First-principles data

Within DFT-r2SCAN, orthorhombic IrBiY₂O₈ (space group Cmmm) (at 300 K) is found to have a 50% quantile of the κL-weighted phonon frequency distribution of 67 cm-1 and a 90% quantile of the κL-weighted phonon frequency distribution of 160 cm-1. tetragonal Pt₃Y₂MgGe₄ (space group P4̄m2) was studied in DFT (LDA), where its N(E) within ~0.4 eV of EF equals 0.349 states/eV per atom. Within DFT-r2SCAN, a (001)-oriented surface of tetragonal ordered Hf₀.₂Zr₀.₈Zn (space group P4/mmm) (outermost layer Zn, subsurface Zr, Zn, Zr, Zn and Hf and, on the other side, outermost layer Zr, subsurface Zn, Zr, Zn and Hf) is found to have a mean surface energy γ of 2.03 J/m² and a mean direction-averaged surface stress (tensile positive) of 3.0 N/m. Within DFT-r2SCAN, tetragonal AgRuAs (space group P4/nmm) is found to have a D(EF) of 0.21 per eV per atom.